* LiYCu4 (F-43m, cubic): PBEsol Poisson's ratio ν_H in the Hill approximation 0.353, longitudinal sound velocity v_l (polycrystalline) 4.606 km/s, v_t (polycrystal) 2.197 km/s, Debye temperature from elastic constants 301.4 K